* Co<sub>2</sub>GaSe<sub>4</sub> (space group #227): HSE06 calculated energy band gap 0.00 eV
* Ba<sub>2</sub>FeO<sub>4</sub> (space group #139): r2SCAN+U (remark: metallic, and in good metals electrons carry most of the heat) B/G 2.10, longitudinal wave velocity 5.18 km s⁻¹, transverse elastic wave velocity v<sub>t</sub> 2.79 km s⁻¹, mean sound speed 3.12 km s⁻¹, Debye temperature θ<sub>D</sub> 376 K, minimal lattice thermal conductivity (k<sub>min</sub>) 0.98 W/(m K)